Calculated properties

CsClF6 (space group R-3m); LDA; frequency of the lowest Γ-point optical mode (negative values denote imaginary frequencies): 56.63 cm-1
Y<sub>3</sub>Sb<sub>2</sub>Se (space group P-3m1, #164); PET-OMat-S (machine-learned potential); frequency of the lowest Γ-point optical mode (negative values denote imaginary frequencies): 79.48 cm-1
MgZnIn (space group F-43m, #216); PET-OMat-S (machine-learned potential); frequency of the lowest Γ-point optical mode (negative values denote imaginary frequencies): 135.6 cm-1
Nb2Cr3N5 (space group P-6m2); PET-OMat-S (machine-learned potential); frequency of the lowest Γ-point optical mode (negative values denote imaginary frequencies): 88.37 cm-1
ordered Si<sub>0.125</sub>Ge<sub>0.875</sub> (space group P-4m2, #115); PBEsol; frequency of the lowest Γ-point optical mode (negative values denote imaginary frequencies): 67.80 cm-1
YNiB<sub>2</sub> (space group Amm2, #38), at p = 4 GPa; MACE-MPA-0 (machine-learned potential); frequency of the lowest Γ-point optical mode (negative values denote imaginary frequencies): 142.7 cm-1
Sr3CuAg2As3 (space group R32), -1% biaxial strain in the (10-10) plane; PET-OMAD-S (machine-learned potential); frequency of the lowest Γ-point optical mode (negative values denote imaginary frequencies): 61.08 cm-1
ordered Sc<sub>0.5</sub>Al<sub>0.5</sub>N (space group R-3m, #166), at p = 5 GPa; GAM; frequency of the lowest Γ-point optical mode (negative values denote imaginary frequencies): 192.6 cm-1
ordered Sn<sub>0.5</sub>Ge<sub>0.5</sub> (space group P3m1, #156), at p = 1.5 GPa; PBEsol; frequency of the lowest Γ-point optical mode (negative values denote imaginary frequencies): 31.94 cm-1
Sr<sub>2</sub>AlNbO<sub>6</sub> (space group I4/m, #87), +2.4% strain along [110], no Poisson relaxation; PBEsol; frequency of the lowest Γ-point optical mode (negative values denote imaginary frequencies): -58.05 cm-1; average high-frequency dielectric constant: 4.638; orientationally averaged refractive index in the long-wavelength limit: 2.154
AgZn2GaSe4 (space group I-42m), -1.2% uniaxial strain along [110]; Hartree-Fock; frequency of the lowest Γ-point optical mode (negative values denote imaginary frequencies): 56.83 cm-1
CsIrSe2 (space group No. 166), lattice fixed to that of CsIrS2; PBEsol; frequency of the lowest Γ-point optical mode (negative values denote imaginary frequencies): 80.18 cm-1; average high-frequency dielectric constant: 11.60; orientationally averaged refractive index in the long-wavelength limit: 3.406